Simulation summary

Compound  Space group  System  Method  Remark  Result
ordered Rb$_{0.5}$K$_{0.5}$EuBi  P4mm  -  r²SCAN+rVV10  -  electron occupation of the 4p subshell per rubidium atom 6.0; centre of gravity of the occupied Rb 4p states with respect to the top of the valence band -12.69 eV; electron occupation of the 3p subshell per potassium atom 6.0; centre of gravity of the occupied K 3p states with respect to the top of the valence band -15.67 eV; electron occupation of the 5d subshell per europium atom 1.3; electron occupation of the 4f subshell per europium atom 6.9
ZnGaAlSe4  I-4  holes  r²SCAN + spin-orbit coupling  -  Seebeck coefficient (1e+18 cm⁻³ doping, 300 K) 552 uV/K; Seebeck coefficient (1e+19 cm⁻³ doping, 300 K) 356 uV/K; Seebeck coefficient (1e+20 cm⁻³ doping, 300 K) 176 uV/K; Seebeck coefficient (1e+21 cm⁻³ doping, 300 K) 67 uV/K
Sc$_{3}$Ir$_{2}$PdSn$_{3}$  P$\bar{6}$2m  -  r2SCAN  -  K$_{0}$ 135 GPa
RbGaH2AsO4F3  C2/c  -  r2SCAN  -  centroid of the Rb-projected phonon DOS 77 1/cm; centroid of the Ga-projected phonon DOS 249 1/cm; centroid of the H-projected phonon DOS 1634 1/cm; centroid of the As-projected phonon DOS 322 1/cm; centroid of the O-projected phonon DOS 467 1/cm; centroid of the F-projected phonon DOS 281 1/cm
K3ScGe2O7  P63/mmc  -  r2SCAN  -  E$_{hull}$ 0.0 meV/atom; cohesive energy per atom 4.95 eV atom⁻¹; ρ 3.38 g/cm³
fcc gold (111) on trigonal SrMg$_{2}$As$_{2}$ (0001)  -  -  r²SCAN+rVV10  -  shortest distance across the interface 2.65 Å; interface dipole potential 1.95 eV
Mg$_{2}$CrMoN$_{4}$  P$\bar{6}$m2  superlattice with 1/1 periodicity  WC  -  electronic density of states near the Fermi level (within about 0.4 eV) 0.093 states/eV per atom
melt-quenched amorphous In$_{14}$Sb$_{33}$Te$_{53}$  -  -  r²SCAN+rVV10  a learned potential made the glass  mass density 5.950 g/cm³; Young's modulus 25.589 GPa; mean coordination 3.000; bond length averaged over all bonds 2.900 Å; formation energy -0.094 eV atom⁻¹
C$_{18}$H$_{14}$Cl$_{2}$PdS$_{2}$  P$\bar{1}$  -  HSE06  -  calculated direct band gap 3.39 eV; bandgap calculated with spin–orbit coupling (SOC) 3.35 eV
Ba$_{2}$ScO$_{3}$F  I4mm  -  r2SCAN  -  highest polar longitudinal optical phonon frequency 601 1/cm
Fr2Li3I5  C2/m  -  r²SCAN+rVV10  -  E$_{hull}$ 5 meV/atom; ρ 4.69 g/cm³; E$_{form}$ (SOC) -1.499 eV atom⁻¹
ordered Sc$_{0.25}$Al$_{0.75}$N  Cm  v$_{Al}$ defect, on the 2a site, fractional coordinates 0.24, 0, 0.9  r²SCAN with HSE06 band edges  -  ε(+3/+2) − E$_{v}$ 1.24 eV; E$_{c}$ − ε(+3/+2) 3.79 eV; acceptor ionization energy (0/-1) 1.83 eV; E$_{c}$ − ε(0/-1) 3.20 eV; ε(-1/-2) − E$_{v}$ 2.28 eV; E$_{c}$ − ε(-1/-2) 2.75 eV